Computed values

compound, symmetry, system, theory, frequency ω at which the normalized cumulative κL reaches 50% [cm-1], frequency ω at which the normalized cumulative κL reaches 90% [cm-1]
MgSe2, Pnnm, T = 300 K, r²SCAN, 62, 107
DyWB4, Pbam, T = 600 K, r²SCAN, 87, 153
α-vanadium hemicarbide, -, T = 300 K, r²SCAN, 150, 251
CuMg2AlSe4, I-42m, T = 300 K, r²SCAN, 37, 99
Tb2TiO5, Pnma, T = 300 K, r²SCAN, 51, 138
Ba4Te3Se, Cmmm, T = 300 K, r²SCAN+rVV10, 44, 81
MgSn(BO3)2, R-3, T = 300 K, r²SCAN, 95, 260
Ba3Sc2O5Te, P4/mmm, T = 300 K, r²SCAN, 59, 304
Na2Mg2P3O9N, P213, T = 600 K, r²SCAN, 46, 154
lead(II) zirconate (PbZrO3), P21/c, T = 600 K, r²SCAN, 40, 254
Ba3Sr2CaTe6, C2/m, T = 300 K, r²SCAN+rVV10, 43, 85
FeAlTiO5, Cmc21, T = 600 K, r²SCAN+U, 75, 241